DFT results

crystal & space group & system & method & remark & result \\
\hline
trigonal Ag2Hf(PO4)2 & P-3 & electron carriers & HSE06 with spin–orbit coupling & - & highest power factor over relaxation time (300 K) 3.1 ×10¹⁰ W/(m K² s); highest power factor over relaxation time (600 K) 8.5 ×10¹⁰ W/(m K² s); highest power factor over relaxation time (900 K) 15 ×10¹⁰ W/(m K² s) \\
orthorhombic PbGaO(BO3) & Pnma & electron carriers & r²SCAN with spin–orbit coupling & - & highest power factor over relaxation time (300 K) 17 ×10¹⁰ W/(m K² s); highest power factor over relaxation time (600 K) 31 ×10¹⁰ W/(m K² s); highest power factor over relaxation time (900 K) 41 ×10¹⁰ W/(m K² s) \\
elpasolite cesium sodium yttrium fluoride & Fm-3m & electron carriers & HSE06 with spin–orbit coupling & - & highest power factor over relaxation time (with a coefficient of at least 100 microvolt per K, 900 K) 14 ×10¹⁰ W/(m K² s) \\
monoclinic BaMo2TeO9 & - & electron carriers & HSE06 with spin–orbit coupling & The electrons are so heavy that they may hop rather than move in bands, which the calculation assumes & highest power factor over relaxation time (300 K) 12 ×10¹⁰ W/(m K² s); highest power factor over relaxation time (600 K) 11 ×10¹⁰ W/(m K² s); highest power factor over relaxation time (900 K) 9.4 ×10¹⁰ W/(m K² s) \\
KH4C2PO6 & P21 & holes & r²SCAN with spin–orbit coupling & The holes are so heavy that they may hop rather than move in bands, which the calculation assumes & highest power factor over relaxation time (300 K) 4.2 ×10¹⁰ W/(m K² s); highest power factor over relaxation time (600 K) 3.5 ×10¹⁰ W/(m K² s); highest power factor over relaxation time (900 K) 3.0 ×10¹⁰ W/(m K² s) \\
SrZn(CO3)2 & R-3 & electrons & HSE06 with spin–orbit coupling & - & highest power factor over relaxation time (300 K) 4.4 ×10¹⁰ W/(m K² s); highest power factor over relaxation time (600 K) 12 ×10¹⁰ W/(m K² s); highest power factor over relaxation time (900 K) 22 ×10¹⁰ W/(m K² s) \\
P-phase copper(I) tetrathiomolybdate & - & electron carriers & r²SCAN with spin–orbit coupling & The undoped crystal's own electrons and holes change the coefficient by 10 μV/K or more up to 10¹⁸ per cm³ at 900 K, and the second set's often at heavier doping and lower temperature too. Those values hang on the gap, and on giving electrons and holes the same relaxation time. r2SCAN usually makes a gap too narrow. HSE06 gives these bands a gap of 1.82 eV & highest power factor over relaxation time (300 K) 13 ×10¹⁰ W/(m K² s); highest power factor over relaxation time (600 K) 30 ×10¹⁰ W/(m K² s); highest power factor over relaxation time (900 K) 39 ×10¹⁰ W/(m K² s) \\
NaHF2 & I4/mcm & holes & HSE06 with spin–orbit coupling & - & highest power factor over relaxation time (300 K) 58 ×10¹⁰ W/(m K² s); highest power factor over relaxation time (600 K) 88 ×10¹⁰ W/(m K² s); highest power factor over relaxation time (900 K) 97 ×10¹⁰ W/(m K² s) \\
rhombohedral Ba2CaC6O6N6 & R-3 & electron carriers & r²SCAN with spin–orbit coupling & - & highest power factor over relaxation time (300 K) 17 ×10¹⁰ W/(m K² s); highest power factor over relaxation time (600 K) 21 ×10¹⁰ W/(m K² s); highest power factor over relaxation time (900 K) 21 ×10¹⁰ W/(m K² s) \\
rhombohedral Be2(BO3)F & R-3c & electron carriers & r²SCAN with spin–orbit coupling & - & highest power factor over relaxation time (600 K) 9.4 ×10¹⁰ W/(m K² s); highest power factor over relaxation time (900 K) 17 ×10¹⁰ W/(m K² s) \\
rhombohedral aluminum sulfide & R-3c & electron carriers & HSE06 with spin–orbit coupling & - & highest power factor over relaxation time (300 K) 5.9 ×10¹⁰ W/(m K² s); highest power factor over relaxation time (600 K) 24 ×10¹⁰ W/(m K² s); highest power factor over relaxation time (900 K) 46 ×10¹⁰ W/(m K² s) \\
monoclinic rubidium hydrosulfide & P21/m & electron carriers & HSE06 with spin–orbit coupling & - & highest power factor over relaxation time (300 K) 2.6 ×10¹⁰ W/(m K² s); highest power factor over relaxation time (600 K) 7.1 ×10¹⁰ W/(m K² s); highest power factor over relaxation time (900 K) 18 ×10¹⁰ W/(m K² s) \\
CaGaSn & P63/mmc & holes & r²SCAN with spin–orbit coupling & The undoped crystal's own electrons and holes change the coefficient by 10 μV/K or more up to 10²⁰ per cm³ at 300 K, up to 10²⁰ at 600 K and up to 10²¹ at 900 K, and the second set's often at heavier doping and lower temperature too. Those values, of which some even have their sign reversed, hang on the overlap, and on giving electrons and holes the same relaxation time. r2SCAN can close a real gap. HSE06 gives these bands no gap & highest power factor over relaxation time (600 K) 2.0 ×10¹⁰ W/(m K² s); highest power factor over relaxation time (900 K) 3.0 ×10¹⁰ W/(m K² s) \\
irarsite (IrAsS) & P213 & electron carriers & r²SCAN with spin–orbit coupling & - & highest power factor over relaxation time (with a coefficient of at least 100 microvolt per K, 300 K) 2.8 ×10¹⁰ W/(m K² s) \\
monoclinic Cd2Sn2SbP3 & C2 & electron carriers & HSE06 with spin–orbit coupling & - & highest power factor over relaxation time (300 K) 1.0 ×10¹⁰ W/(m K² s); highest power factor over relaxation time (600 K) 4.1 ×10¹⁰ W/(m K² s); highest power factor over relaxation time (900 K) 12 ×10¹⁰ W/(m K² s) \\
triclinic SrGe2O5 & P-1 & holes & HSE06 with spin–orbit coupling & - & highest power factor over relaxation time (300 K) 15 ×10¹⁰ W/(m K² s); highest power factor over relaxation time (600 K) 20 ×10¹⁰ W/(m K² s); highest power factor over relaxation time (900 K) 21 ×10¹⁰ W/(m K² s) \\